Calculated properties

Calculations on K3H2Br (P-3m1) with r²SCAN+rVV10 yield an average K Bader charge of 0.80 e, an average H Bader charge of -0.79 e and an average Br Bader charge of -0.83 e.
With r²SCAN+rVV10, we obtain for As2La6PtS3 (C2/m) an average La Bader charge of 1.62 e, an average Pt Bader charge of -1.78 e, an average As Bader charge of -1.75 e and an average S Bader charge of -1.49 e.
With r²SCAN+U, we obtain for Ag2Ni2PtO6 (C2/m) an average Ag Bader charge of 0.79 e, an average Ni Bader charge of 1.35 e, an average Pt Bader charge of 1.65 e and an average O Bader charge of -0.99 e.
With r²SCAN, we obtain for U3Co2Si7 (Cmmm) an average U Bader charge of 1.38 e, an average Co Bader charge of -0.95 e and an average Si Bader charge of -0.32 e.
With r²SCAN, we obtain for Ir2SrTiZr (I-4m2) an average Sr Bader charge of 1.35 e, an average Zr Bader charge of 1.48 e, an average Ti Bader charge of 1.33 e and an average Ir Bader charge of -2.08 e.
Calculations on ScMgB (R-3m) with r²SCAN yield an average Sc Bader charge of 1.30 e, an average Mg Bader charge of -0.28 e and an average B Bader charge of -1.02 e.
With r²SCAN+rVV10, we obtain for CdI6Zr (P-31m) an average Cd Bader charge of 0.87 e, an average Zr Bader charge of 2.03 e and an average I Bader charge of -0.48 e.
With r²SCAN, we obtain for Ag3ZnCl6 (Cmc21) an average Ag Bader charge of 0.72 e, an average Zn Bader charge of 1.18 e and an average Cl Bader charge of -0.56 e.